compound  space group  functional  remark  result
tetragonal SrEu(HF2)2F2  P4mm  DFT-r2SCAN  -  unit cell volume (Z = 1) 137.4 Å³
SrHg2ZnO4  I4/mcm  DFT-r2SCAN  -  unit cell volume 522.9 Å³; number of formula units Z 4; volume per atom 16.34 Å³
trigonal strontium aluminum germanide SrAl2Ge2  P-3m1  r2SCANh  -  unit cell volume (5 atoms) 115.2 Å³
Sc3BC3  C2/m  DFT-r2SCAN  -  unit cell volume 172.2 Å³; number of formula units Z 2
cubic actinium gallium oxide Ac3GaO  Pm-3m  DFT-r2SCAN  -  unit cell volume (Z = 1) 143.9 Å³
tetragonal barium titanium tin oxide Ba2TiSnO6  P4/mmm  CHGNet 0.3.0+D3(BJ) (machine-learned potential)  -  unit cell volume (10 atoms) 136.7 Å³; volume per atom 13.67 Å³
tetragonal intermetallic Hf3TiCr2Ir2  I4mm  DFT-r2SCAN  doubtful  unit cell volume (16 atoms) 262.6 Å³; volume per atom 16.41 Å³
hexagonal iron gallium arsenide Fe6GaAs  P-6m2  DFT-r2SCAN  -  unit cell volume (Z = 1) 99.12 Å³; volume per atom 12.39 Å³
tetragonal hafnium copper germanide HfCuGe2  P4/nmm  DFT-r2SCAN  -  unit cell volume (Z = 2) 129.0 Å³
PbFCl-type strontium fluoroiodide  -  DFT-r2SCAN  -  unit cell volume (6 atoms) 166.4 Å³
cubic rubidium technetium hydride Rb3TcH6  Fm-3m  PET-OMat-S (machine-learned potential)  -  unit cell volume 728.4 Å³; number of atoms in the cell 40; volume per atom 18.21 Å³
Ga3Al2P5  R3m  DFT-PBEsol  -  unit cell volume (hexagonal axes, 30 atoms) 607.7 Å³